Calculated properties

Formula & Space group & Functional & Remark & Result \\
\hline
crystalline Ta/amorphous ZrO2, interfacial oxygen 7 nm⁻² & - & r²SCAN with HSE06 band edges & a learned potential made the glass; doubtful & hole barrier height 3.903 eV \\
Ir4Cu3 & R3 & SevenNet-0 (machine-learned potential) & - & frequency of the lowest Γ-point optical mode (negative values denote imaginary frequencies) 86.02 1/cm \\